Computed values

formula	space group	method	C13 [GPa]	C33 [GPa]	C44 [GPa]	Poisson's ratio (Voigt–Reuss–Hill average)	longitudinal acoustic velocity (polycrystalline average) [km/s]	shear sound speed (polycrystalline) [km/s]
SrSnSe2	No. 166	PBEsol	39.33	77.27	42.00	0.267	4.046	2.281